Simulation summary

With RS-DDH, we obtain for MgTlSbCl6 (P312) a calculated electronic band gap of 5.01 eV.
With r2SCAN, we obtain for TaNb7 (I4/mmm) an elastic constant C11 of 216 GPa, an elastic constant C12 of 176 GPa, an elastic constant C13 of 141 GPa, an elastic constant C33 of 254 GPa, an elastic constant C44 of 17.8 GPa and an elastic constant C66 of 58.4 GPa.
Calculations on GaSO3Cl2F (P-1) with HSE06 yield a calculated direct band gap of 6.01 eV.
Calculations on LaRh2PdGa4 (R-3m) with r2SCAN yield an imaginary part of the interband dielectric function at 0.5 eV of 34, an imaginary part of the interband dielectric function at 0.75 eV of 39, an imaginary part of the interband dielectric function at 1 eV of 50, an imaginary part of the interband dielectric function at 1.25 eV of 28, an imaginary part of the interband dielectric function at 1.5 eV of 16 and an imaginary part of the interband dielectric function at 2 eV of 14.
With r2SCAN, we obtain for Ca2Cu3Al (P63/mmc) (remark: metallic, and in good metals electrons carry most of the heat) a B/G ratio of 1.88, a longitudinal sound velocity of 4.97 km/s, a transverse acoustic velocity of 2.77 km/s, a Debye sound velocity v_D of 3.09 km/s, a characteristic Debye temperature Θ of 351 K and a minimum lattice thermal conductivity κ_min of 0.85 W/m-K.
With r2SCAN + SOC, we obtain for CrMn3Co4 (I4/mmm) a spin magnetization of 1.58 T.
Calculations on MnFeHfGa2 (I-4m2) with r2SCAN yield a heat of formation of -0.24 eV atom⁻¹.
With HSE06 + SOC, we obtain for chalcopyrite ZnSiSb2 an intrinsic Seebeck coefficient along the a axis at 600 K of -43 uV/K, an intrinsic Seebeck coefficient along the a axis at 900 K of -63 uV/K, a S_c (undoped, 600 K) of -107 uV/K and a S_c (undoped, 900 K) of -97 uV/K.
Calculations on La4Y3In4 (Immm) with r2SCAN yield a G-modulus of 24.5 GPa, an E of 62.9 GPa, a Poisson ratio of 0.28, a density ρ of 6.17 g/cm³, a bulk modulus of 47.4 GPa and a universal anisotropy index A^U of 0.31.
With r2SCAN, we obtain for KH2Cl3 (C2/c) a hole effective mass along [100] of 1.5 m_0, an effective mass of holes in the b direction of 3.0 m_0 and an out-of-plane hole effective mass (⊥ ab) of 43 m_0.
Calculations on Sr2CuO2Br2 (I4/mmm) with PBE+D3 yield a local spin moment on Cu of 0.00 μ_B.
With HISS, we obtain for Eu2Ag2Al (Immm) a mean atomic volume of 27.0 Å³/atom.
Calculations on Ga6PN3Sb2 (Cm) with r2SCAN yield a heat of formation of -0.06 eV atom⁻¹.
With HSE06, we obtain for interstitial H in Ga7Se10 (R32) a (+1/-1) thermodynamic transition level above the valence band edge of 1.97 eV and a (+1/-1) thermodynamic transition level below the conduction band edge of 0.58 eV.
With r2SCAN, we obtain for a (1 0 0)-oriented Ba3SrTi4O12 surface (I4mm) (terminated by half a plane of Ti4O8, with Ba3SrO4 beneath) a surface energy of 1.23 J/m2.
With r2SCAN+rVV10, we obtain for MgGa2Se4 (I-42m) an elastic constant C11 of 66.7 GPa, an elastic constant C12 of 50.1 GPa, an elastic constant C13 of 28.2 GPa, an elastic constant C33 of 54.9 GPa, an elastic constant C44 of 23.8 GPa and an elastic constant C66 of 46.1 GPa.
With r2SCAN + SOC, we obtain for electrons in Ba3MoO6 (R-3) a S at carrier concentration 1e+18 cm⁻³ and T = 300 K of -629 uV/K, a S at carrier concentration 1e+19 cm⁻³ and T = 300 K of -431 uV/K, a S at carrier concentration 1e+20 cm⁻³ and T = 300 K of -238 uV/K and a S at carrier concentration 1e+21 cm⁻³ and T = 300 K of -70 uV/K.
With r2SCAN+rVV10, we obtain for CsDyZnSe3 (Cmcm) (at 300 K) a median velocity of phonons carrying heat along the best-conducting direction of 1.3 km/s and a median heat-carrier lifetime in the most thermally conductive direction of 10 ps.
Calculations on Ti3ZrC3 (Cmcm) with MACE-MPA-0 (machine-learned potential) yield an arithmetic mean of the Voigt and Reuss shear moduli of 124.7 GPa, a Young's modulus E in the Hill approximation of 309.9 GPa, a ν_H of 0.242, a longitudinal sound velocity v_l (polycrystalline) of 8.352 km/s, a polycrystalline transverse sound velocity of 4.870 km/s and a Debye temperature (elastic) of 698.2 K.
Calculations on La6BiSe12 (R-3) with PBEsol yield an average DOS within approximately ±0.4 eV of the Fermi level of 0.358 states/eV per atom.
With r2SCAN+rVV10 shifted to the HSE06 gap, we obtain for Ba8SrSb6 (R-3) a static index of refraction (electronic only) of 2.95, an ε_inf of 8.72, a 589 nm refractive index of 3.26, a long-wavelength Δn of 0.116, a birefringence at a wavelength of 589 nm of 0.029 and a threshold energy for direct absorption of 1 per micrometer of 1.23 eV.
Calculations on Ra2LuAmO6 (Fm-3m) with r2SCAN yield a calculated direct band gap of 1.57 eV and a calculated band gap including spin-orbit coupling of 1.32 eV.
Calculations on In2GaAl2Sb5 (I-4m2) with mBEEF yield a heat of formation of -0.22 eV atom⁻¹.
Calculations on Sr4SnO6 (R-3c) with r2SCAN yield a Sn 5s PDOS per atom integrated over occupied states of 0.7, a band center ε_5s − E_VBM of occupied Sn states of -5.45 eV, a Sn 5p PDOS per atom integrated over occupied states of 0.9, a band center ε_5p − E_VBM of occupied Sn states of -2.82 eV, an O 2p PDOS per atom integrated over occupied states of 5.3 and a band center ε_2p − E_VBM of occupied O states of -1.13 eV.
Calculations on HgZn3S4 (R3m) with r2SCAN+SOC yield a heat of formation of -0.79 eV atom⁻¹.
With r2SCAN, we obtain for Ag5AuZn6 (Cmmm) a Fermi-level DOS projected onto Ag 4d orbitals (per eV per Ag atom) of 0.033, a Fermi-level DOS projected onto Au 5d orbitals (per eV per Au atom) of 0.055 and a Fermi-level DOS projected onto Zn 3d orbitals (per eV per Zn atom) of 0.004.
With r2SCAN+rVV10, we obtain for C20H34N4O4S2 (P-1) an E(VB) − E(VB−1) of 0.00 eV.
Calculations on PdGe4 (Ccce) with PBEsol yield a heat of formation of -0.11 eV atom⁻¹.
With r2SCAN+rVV10, we obtain for Mo2SSeTe2 (R3m) (+2.4% biaxial strain in the (0001) plane, other dimensions held) a nearest-neighbor distance averaged over all atoms of 2.581 Å, a shortest Se–X distance (X in the first shell) of 2.555 Å and a d_max from Se to its first coordination shell of 2.555 Å.
Calculations on RbK2Tl3I6 (C2/m) with r2SCAN + SOC yield a VB spin splitting of 0.00 meV, a spin-splitting parameter α of the valence band of 0.00 eV Å, a spin splitting Δ_CB of 0.00 meV and a spin-splitting coefficient α_CB of 0.00 eV Å.
Calculations on ZnNi9O10 (P-1) with r2SCAN+U yield a first-order pressure coefficient of the electronic gap of 26.9 meV/GPa, a calculated volume deformation potential of the band gap a_V of -5.66 eV, a d ln M/d ln V of 0.12 and a bulk modulus of 211 GPa.
Calculations on Cu4FeGe2S7 (C2) with r2SCAN yield a B/G ratio of 2.30, a longitudinal sound velocity of 5.45 km/s, a transverse acoustic velocity of 2.86 km/s, a Debye sound velocity v_D of 3.20 km/s, a characteristic Debye temperature Θ of 361 K and a minimum lattice thermal conductivity κ_min of 0.89 W/m-K.